[r2SCAN+rVV10] Ge3Se3SnTe [Pm, #6], (001) plane strained biaxially by -2.4%: longest Ge–X distance (X = first-shell neighbor) = 2.762 Å, (001) out-of-plane strain = 1.151 %